Calculated properties

Ti2AuN MAX phase was studied in r²SCAN+rVV10, where its net magnetic moment equals 0.00 μB per formula unit.
Within r²SCAN, La2GaAlO6 in R-3 is found to have a total spin moment per formula unit of 0.00 μB.
Within r²SCAN+rVV10, needle-like SrHfSe3 in Pnma is found to have a net magnetic moment of 0.00 μB per formula unit.
Within r²SCAN+rVV10, Sn4TeSe3 in Cmc21 is found to have a magnetic moment per formula unit of 0.00 μB.
Within r²SCAN, AmTa3O9 in P21/m is found to have a magnetic moment of 0.00 μB per formula unit.
PuSb in Fm-3m was studied in optB88-vdW (remark: other calculations of this phase find no net moment), where its net moment equals 5.00 μB/formula unit.
Within r²SCAN+rVV10, NaYPuBr6 in P-31c is found to have a net magnetic moment of 6.00 μB/formula unit.
Ba2AlVS6 in P4/mmm was studied in GGA-PBE, where its net magnetic moment per formula unit equals 0.35 μB.
Within HISS, Pt5Ni in P-62m is found to have a magnetic moment of 3.64 μB/formula unit.
NiCrTeO6 in P-31c was studied in r²SCAN+U, where its total spin moment equals 0.00 μB per formula unit.
Within r²SCAN+rVV10, ZnIn2S4 in Pc is found to have a magnetic moment of 0.00 μB per formula unit.
Within r²SCAN, Cu2HfO4 in I41/a is found to have a total magnetic moment per formula unit of 0.00 μB.
Within r²SCAN, Ir6In2B in Fm-3m is found to have a net moment of 0.00 μB per formula unit.
FeCo3 in P63/mmc was studied in HISS, where its total spin moment per formula unit equals 9.30 μB.
TiV2CrN4 in Cmmm was studied in GGA-PBEsol (remark: doubtful), where its total spin moment equals 0.39 μB per formula unit.
Y3SbTeSe2 in P4/mmm was studied in r²SCAN+rVV10, where its net moment per formula unit equals 0.00 μB.
Within r²SCAN, NaYbP2O7 in P21/c is found to have a net magnetic moment per formula unit of 1.00 μB.
CaZnSn2O6 in R3 was studied in r²SCAN, where its net magnetic moment per formula unit equals 0.00 μB.
Within r²SCAN, Pd3Se2 in R32 is found to have a total spin moment of 0.00 μB per formula unit.
Within r²SCAN, DyPt8P2 in C2/m (remark: 4f moments left out) is found to have a magnetic moment of 0.00 μB/formula unit.
Hf3Te4 in P63/m was studied in r²SCAN+rVV10, where its total magnetic moment equals 0.00 μB/formula unit.
Within BLYP, NiBi2SnO6 in Cm (remark: not the ground state) is found to have a total magnetic moment per formula unit of 1.98 μB.
Li3Mn4Fe2Al3 in P-3m1 was studied in r²SCAN, where its net moment equals 0.00 μB/formula unit.
GdInS2 in R-3m was studied in PBEsol+U+SOC (remark: another spin order may be lower), where its magnetic moment equals 6.95 μB/formula unit.